Computed values

HfZr2Pd (Cmcm); DFT-PBEsol; total magnetic moment per atom: 0.0 Bohr magnetons per atom
AlAs (110) on top of rhombohedral GeTe (11-20); r²SCAN+rVV10; W_sep: 0.58 J/m2; smallest cross-interface atomic separation: 2.50 Å; interface dipole: 0.12 eV